Within DFT-LDA, Mn₂FePtNi₁₂ in Pmmm, No. 47 (remark: another spin order may be lower) is found to have a total spin moment of 15.92 μB per formula unit.

Within r2SCAN meta-GGA, YbSe₂ in Pa3̄, No. 205 is found to have a total spin moment of 0.00 μB per formula unit.

Within DFT (PBEsol), KBe₂Br₃Cl₂ in C2, No. 5 is found to have a total spin moment of 0.00 μB per formula unit.

Within r2SCAN meta-GGA, Ca₂MgPd₂ in Immm, No. 71 is found to have a total spin moment of 0.00 μB/formula unit.

Within r2SCAN+rVV10, ZnAlSbTe in Pca2₁, No. 29 is found to have a net moment per formula unit of 0.00 μB.

Within PBE0, Na2Mn2AsSb in P4mm is found to have a net magnetic moment per f.u. of 0.00 Bohr magnetons.

Within r2SCAN+rVV10, Lu2TaC2 in R-3m is found to have a net magnetic moment of 0.00 μB per formula unit.

Within DFT (PBEsol), TaNb₂TiCo₈ in P3m1, No. 156 (remark: another spin order may be lower) is found to have a net magnetic moment per f.u. of 3.25 Bohr magnetons.

Mg₃GeO₅ in P6₃/mmc, No. 194 was studied in r2SCAN meta-GGA, where its total spin moment per formula unit equals 0.00 μB.

Within r2SCAN+rVV10, Na₂H₂S₃O₁₀F₂ in P2₁2₁2, No. 18 is found to have a net magnetic moment per f.u. of 0.00 Bohr magnetons.

CuCr₂S₂Te₂ in Cm, No. 8 was studied in DFT-LDA (remark: another spin order may be lower), where its magnetic moment equals 5.06 μB/formula unit.

La₂NiHfO₆ in P2₁/c, No. 14 was studied in r2SCAN meta-GGA, where its net magnetic moment equals 0.00 μB/formula unit.

CsNiF₃ in Pm3̄m, No. 221 was studied in AM05+U, where its magnetic moment per formula unit equals 0.00 μB.

chalcopyrite ZnSnN₂ was studied in r2SCAN meta-GGA, where its total magnetic moment equals 0.00 μB per formula unit.

Within r2SCAN meta-GGA, TlTcO₄ in I4₁/amd, No. 141 is found to have a net moment per formula unit of 0.00 μB.

Within r2SCAN meta-GGA, VRhSb in F4̄3m, No. 216 is found to have a net moment of 0.00 μB/formula unit.